Computed values

rhombohedral Na4Ce3TbS8 (R-3m)
functional: r2SCAN meta-GGA
total magnetic moment without the Tb 4f contribution: 3 μB per formula unit
magnetization excluding the Tb 4f moments: 0.090 T